At the r²SCAN level, Al2Ce2Co15 (#166) shows a closest Co–Co contact distance of 2.36 Å, a d_NN(Co–Al) of 2.52 Å and a d_NN(Ce–Co) of 2.85 Å.
According to r2SCAN + SOC, CoInLa2 (#123) has a Co orbital moment for magnetization along the c axis of 0.068 μB, an orbital contribution to the Co magnetic moment with spins oriented along the a axis of 0.071 μB and an orbital contribution to the In magnetic moment with spins oriented along the a axis of -0.002 μB.
At the r²SCAN level, the (010) facet of rubidium dihydrogen phosphite (#14) (terminated by H (out of H2O) over Rb (out of RbO), half a plane of P2O2, O (out of RbO), 2 H, O, HO (out of H2O) and O, from the bulk band edges) shows a valence band maximum below the vacuum level of 6.4 eV.
At the derived from HSE06, and from the study of self-trapping (r2SCAN+rVV10, with the carrier's self-interaction removed), with any spin-orbit correction level, C6LiNa5O12 (#2) shows a calculated separation of the self-trapped hole level from the CBM (any SOC correction included in the gap) of 1.61 eV.
According to a fit to the RPA's screening (on r2SCAN's bands), tetragonal arsenic pentoxide has a screening parameter of 1.38 Å⁻¹.
According to r²SCAN, CuInS2 (P3m1) has an ε_2 at 0.5 eV excluding the intraband (Drude) term of 4.8, an ε_2 at 0.75 eV excluding the intraband (Drude) term of 2.3, an ε_2 at 1 eV excluding the intraband (Drude) term of 1.8, an ε_2 at 1.25 eV excluding the intraband (Drude) term of 2.1, an ε_2 at 1.5 eV excluding the intraband (Drude) term of 2.1 and an ε_2 at 2 eV excluding the intraband (Drude) term of 2.8.
According to r²SCAN, Ca4YMg5 (P4/mmm) has a degree of spin polarisation at the Fermi energy of -3 %.
At the r²SCAN level, the (100) facet of AuIn2Na (#63) (terminated by AuIn2Na over AuIn2Na) shows a perpendicular relaxation of the outermost sodium atoms away from the slab's central plane of -0.02 Å, a perpendicular relaxation of the outermost gold atoms away from the slab's central plane of -0.20 Å and a perpendicular relaxation of the outermost indium atoms away from the slab's central plane of 0.07 Å.
At the r²SCAN level, Au3InSb (#63) shows an ε′(633 nm) of -7.4 and an imaginary part of the relative permittivity at 633 nm of 20.
At the HSE06 + SOC level, CB electrons in SnSr3Te4 (#123) shows a maximum power factor per unit relaxation time (PF/τ) for Seebeck magnitudes ≥ 100 μV/K at 300 K of 7.9 ×10¹⁰ W/(m K² s) and a maximum power factor per unit relaxation time (PF/τ) for Seebeck magnitudes ≥ 100 μV/K at 600 K of 34 ×10¹⁰ W/(m K² s).
At the AM05 level, AsGa4PSb2 (#25) shows a VRH shear modulus G of 36.29 GPa, an E_Hill of 90.19 GPa, a Hill-averaged Poisson ratio of 0.243, a Vickers hardness (empirical model) of 5.479 GPa, a polycrystalline longitudinal elastic wave velocity v_l of 4.559 km s⁻¹ and a polycrystalline transverse sound velocity of 2.658 km s⁻¹.
According to r2SCAN with HSE06 band edges, a N-on-O substitution (N_O) in 2H-copper aluminum oxide (optimal growth conditions for forming the defect) (remark: further charges may be stable) has an energy of defect formation with the Fermi level at the gap centre of 3.24 eV.
According to r2SCAN with spin-orbit coupling, CdMgTe4 (#148) (temperature: 900, doping: 19) has a conductivity mass of electrons (n = 10¹⁹ cm⁻³, T = 900 K) of 1.92 m_0, a (S²σ)_max for electron doping (CRTA, τ = 10 fs, T = 900 K) of 18.7 μW/(cm K²), a (S²σ)_max for electron doping along the highest-PF axis (CRTA, τ = 10 fs, T = 900 K) of 19.1 μW/(cm K²), a hole inertial (conductivity) effective mass at 900 K for p = 10¹⁹ cm⁻³ of 0.62 m_0, a p-type PF_max (900 K, τ = 10 fs) of 44.5 μW/(cm K²) and a maximum p-type power factor along the best axis at 900 K (τ = 10 fs) of 44.7 μW/(cm K²).
At the r2SCAN+rVV10 level, RbSSe2Sn (#2) shows a mean energy of the filled selenium 4p states measured from the valence band edge of -2.12 eV, a number of 3p electrons per sulfur atom in filled states of 4.8 and a mean energy of the filled sulfur 3p states measured from the valence band edge of -2.23 eV.
At the r2SCAN+rVV10 level, Al3AsSb2 (#119) (+3% [001] uniaxial strain) shows an E_strained − E_unstrained of 4.984 meV/atom and a longitudinal stress in uniaxial tension (+) or compression (−) of 2.034 GPa.
According to DD-RSH-CAM, a Si-on-Al substitution (Si_Al) in magnesium thioaluminate (#166) has a (+/-) level relative to the valence band maximum of 2.36 eV and a (+/-) level's depth below the conduction band minimum of 1.39 eV.
According to r2SCAN+U, Sr2Ca2Bi2Cu3O10 (I4/mmm) has a d_NN(Cu–O) of 1.88 Å, a d_NN(Bi–O) of 2.01 Å, a d_NN(Ca–O) of 2.45 Å and a d_NN(Sr–O) of 2.58 Å.
At the r²SCAN level, Fe8Ga (#139) shows an enthalpy of formation of 0.0 eV per atom.
At the HSE06 level, CaAsPN4 (Cc) shows a calculated band gap E_g of 4.5 eV.
At the r²SCAN level, Ca2GaPd (#11) shows a Fermi-level DOS projected onto Ca 3d orbitals (per eV per Ca atom) of 0.32, a Fermi-level DOS projected onto Pd 4d orbitals (per eV per Pd atom) of 0.19, a Fermi-level DOS projected onto Ga 4s orbitals (per eV per Ga atom) of 0.027 and a Fermi-level DOS projected onto Ga 4p orbitals (per eV per Ga atom) of 0.83.
According to r2SCAN+rVV10, CsHgPrSe3 (#63) has a principal EFG component V_zz at the Cs site of 3.53 ×10²¹ V/m², an electric field gradient asymmetry η at the cesium nucleus of 0.00, a magnitude of C_Q(Cs) of 0.293 MHz and a highest pure quadrupole resonance frequency of cesium of 0.063 MHz.
According to optPBE-vdW, Mn2Co3Ga (Cmmm) (remark: doubtful: it includes the strain energy of another functional's geometry) has an enthalpy of formation of -0.1 eV per atom.
According to r2SCAN+rVV10, CaBi2 (Cmcm) has an average vibrational frequency of the calcium atoms of 140 1/cm and an average vibrational frequency of the bismuth atoms of 65 1/cm.
At the HSE06 + SOC level, electrons in K2SrCdSb2 (Pmc21) shows a Seebeck coefficient (1e+18 cm⁻³ doping, 900 K) of -386 uV/K, a Seebeck coefficient (1e+19 cm⁻³ doping, 900 K) of -224 uV/K and a Seebeck coefficient (1e+20 cm⁻³ doping, 900 K) of -105 uV/K.